Computed values

Within r²SCAN+rVV10, the lithium cerium yttrium sulfide LiCeYS4 (Imma) is found to have a field gradient Vzz (Y) of 1.41 ×10²¹ V/m² and a field gradient's asymmetry (Y) of 0.61.

Within r2SCAN, the zirconium vanadium germanide Zr2V3Ge4 (P21/c) is found to have a volume of 15.9 Å³ per atom.

Within r2SCAN, BaO8P2Te (C2/m) is found to have an energy of formation of -2.28 eV per atom.

Within r2SCAN, intermetallic Sc6CoRu (I4/mmm) is found to have a states at the Fermi level per eV per atom of its element (Sc 3d) of 0.59, a states at the Fermi level per eV per atom of its element (Co 3d) of 0.15 and a states at the Fermi level per eV per atom of its element (Ru 4d) of 0.17.